Simulation summary

PBEsol gives SrZnInGa2 [C2] a unit cell volume (10 atoms) of 217.4 Å³ and a volume per atom of 21.74 Å³.
r2SCAN predicts that HfPd2Zn [P63/mmc, #194] has a unit cell volume of 133.6 Å³ and a number of formula units Z of 2.
r2SCAN+rVV10 gives C24H20N4O4 [P-1] a unit cell volume of 475.8 Å³, a number of atoms in the cell of 52 and a volume per atom of 9.150 Å³.
PBE predicts that Co2Rh4GaGe [R-3m, #166] has a unit cell volume (hexagonal axes, Z = 3) of 322.8 Å³ and a volume per atom of 13.45 Å³.
r2SCAN+rVV10 gives Li2Sr5Ca10Si4S18 [R-3m, #166] a unit cell volume (hexagonal axes, 117 atoms) of 2717 Å³ and a volume per atom of 23.22 Å³.
HSE06 gives TiO2-II [Pbcn] a unit cell volume of 121.3 Å³, a number of atoms in the cell of 12 and a volume per atom of 10.11 Å³.
r2SCAN predicts that C14 Laves phase ScTc2 [P63/mmc, #194] has a unit cell volume (Z = 4) of 201.2 Å³ and a volume per atom of 16.77 Å³.
PET-OMat-S (machine-learned potential) predicts that SmBCO (samarium barium copper oxide) has a unit cell volume (13 atoms) of 180.9 Å³.